1. 1L phosphorene in contact with IrO2 (110): r²SCAN+rVV10 (remark: the sheet didn't stay whole) ideal work of separation (unrelaxed) 2.292 J/m^2, interlayer distance 1.369 Å, work function Φ of the contact 6.000 eV, vacuum level shift on adding the 2D layer -1.622 eV
2. F-43m CdS(100) on Fm-3m SrO(100): r²SCAN+rVV10 work of separation W_sep 0.831 J/m^2, minimum interfacial distance 2.20 Å, interfacial dipole energy 1.68 eV
3. Y5ScN6 [C2/m, No. 12], H interstitial (H_i), under the most favorable growth conditions for the defect: r²SCAN with HSE06 band edges defect formation enthalpy with the Fermi energy at midgap 0.44 eV
4. OsBrCl4 [P-1]: HSE06 calculated minimum vertical gap between the valence and conduction bands 1.71 eV
5. low-temperature phase MnBi [P63/mmc, No. 194]: r2SCAN N(E_F) including spin-orbit coupling 0.43 per eV per atom
6. YNiCu4 [P-6m2, No. 187]: r2SCAN spectral width of the hyperbolic regime 0.00 eV, average interband dielectric loss factor ε″ over the 800–2500 nm band 42
7. CoAuTe2 [R-3m]: r2SCAN formation enthalpy -0.1 eV atom⁻¹
8. ZrNiRu2B [P4/mmm, No. 123]: r2SCAN Zr 4d partial density of states at the Fermi level per eV per Zr atom 0.057, Ni 3d partial density of states at the Fermi level per eV per Ni atom 0.27, Ru 4d partial density of states at the Fermi level per eV per Ru atom 0.40, B 2p partial density of states at the Fermi level per eV per B atom 0.033
9. Rb3Tl3HgCl8 [R-3m, No. 166]: r²SCAN+rVV10 average net Bader charge per Rb atom 0.86 e, average net Bader charge per Tl atom 0.74 e, average net Bader charge per Hg atom 0.96 e, average net Bader charge per Cl atom -0.72 e
10. LaCrO4F [C2/m]: r²SCAN shifted to the HSE06 gap long-wavelength refractive index 1.90, high-frequency dielectric constant 3.62, refractive index at a wavelength of 589 nm 1.97, birefringence in the long-wavelength limit 0.099, birefringence Δn at 589 nm 0.111, Abbe no. 19
11. TiMnCoSn [F-43m, No. 216]: LDA average DOS within approximately ±0.2 eV of the Fermi level 0.306 states/eV per atom, Fermi velocity averaged over the Fermi surface 1.602 10⁵ m/s
12. β-Ga2O3/β-AlInxGa1−xO3 (x = 0.25) heterojunction, coherently strained to (010)-oriented β-Al0.5In0.5GaO3: a dielectric-dependent hybrid with spin–orbit coupling barrier height for electrons going from the first layer to the second layer 0.622 eV, calculated energy gap of the first layer 4.80 eV, calculated energy gap of the second layer 5.53 eV
13. Ag2SeO4(001) surface [Fddd, No. 70], terminated by 2 O, with Ag2Se beneath: r2SCAN isotropic surface stress f (tensile positive) 0.2 N/m
14. KNb2PS10 [Pca21, No. 29]: r²SCAN+rVV10 bulk modulus K 23 GPa
15. Rb2KGaBr4 [P2/m, No. 10]: HSE06 calculated band gap E_g 4.2 eV
16. PrCoGe [P4/nmm, No. 129]: r2SCAN net moment of the non-4f electrons 0.00 μB per formula unit